Simulation summary

According to r2SCAN meta-GGA, K2Li4AsP (space group Pmm2, orthorhombic) has a 3p orbital population per P atom (occupied states) of 4.9 and a phosphorus 3p band centre (filled states only, valence band top at zero) of -1.26 eV.
At the r2SCAN meta-GGA level, Mo2Al13 (space group P-1, triclinic) shows an interband imaginary permittivity ε″ at 3 eV of 33 and an interband imaginary permittivity ε″ at 5 eV of 8.4.
According to r2SCAN meta-GGA, Ba2La4CuPtO10 (space group Cmmm, orthorhombic) has a Ba rms displacement from equilibrium along a, ⟨u_a²⟩^(1/2), at 298 K of 0.103 Å, a b-axis RMS displacement of Ba at 298 K of 0.098 Å, a root mean square atomic displacement (Ba, ∥ c, 298 K) of 0.096 Å, a La rms displacement from equilibrium along a, ⟨u_a²⟩^(1/2), at 298 K of 0.066 Å, a b-axis RMS displacement of La at 298 K of 0.068 Å and a root mean square atomic displacement (La, ∥ c, 298 K) of 0.075 Å.
At the DFT (PBEsol) level, VFe (space group P4/nmm) shows a N(E) within ~0.2 eV of EF of 0.643 states/eV per atom, a ⟨vF⟩ of 3.318 10⁵ m/s, a DOS spin polarization near EF of 6.06 % and a max. atomic spin moment ms of 1.861 μ_B. In the lab, VFe (Pm-3m) shows an ordered moment of 0.9 μB (for Fe, ordered alloy, sublattice average, slight atomic disorder, neutron diffraction).
At the RPA+ on r2SCAN's orbitals level, Au migration by the interstitial mechanism in SiO2 (α-quartz, charge +1) (remark: this method missed its lab check) shows a ΔEm ([0 0 1] direction) of 0.29 eV.
According to r2SCAN with HSE06 band edges, a N_O center in KBePO4 (space group Pna21, orthorhombic) (4a position with (x, y, z) = (0.25, 0.04, 0.23)) has a ZPL (e⁻ capture at q = 0) of 4.04 eV, a lattice reorganization energy λ (e⁻ capture, initial q = 0) of 1.52 eV, an average vibrational quantum for electron capture by a centre of charge 0 of 96 meV, a lower bound on the Huang–Rhys factor S for electron capture in charge state 0 of 15.7 and an Eem (radiative e⁻ capture, initial charge 0) of 2.53 eV.
At the SCAN level, SnSi3Ge6 (space group Cm) (remark: doubtful: it includes the strain energy of another functional's geometry) shows an E_f of 0.06 eV per atom.
At the r2SCAN+rVV10 level, LaEuI4 (space group C2/c, monoclinic) (T = 300 K) shows a cubic force at classical thermal amplitudes (% of harmonic) of 21, a Γ_4ph as a percentage of Γ_total for heat-carrying phonons of 7 and a wave-like tunneling share of κL in percent of 16.
According to r2SCAN meta-GGA, L12 ErPt3 has a volumetric mass density of 18.59 g cm⁻³, an energy above the convex hull of competing phases of -150 meV atom⁻¹ and a N(EF) of 0.72 per eV per atom.
According to HSE06 hybrid DFT, NaAgCO3 (space group C2/c, monoclinic) has a calculated band gap of 3.52 eV.
According to r2SCAN meta-GGA, Ti2NbZnC (space group P4/mmm, tetragonal) has a rigidity modulus of 88.4 GPa, a Young's modulus of elasticity of 226 GPa, a Poisson's ratio ν of 0.28, a volumetric mass density of 6.01 g cm⁻³, a bulk modulus under hydrostatic loading of 171 GPa and a universal anisotropy index (5G_V/GR + KV/KR − 6) of 0.68.
At the r2SCAN meta-GGA level, Sc4Rh12P (space group Im-3m) shows an electronic density of states at the Fermi level N(EF) of 0.91 per eV per atom.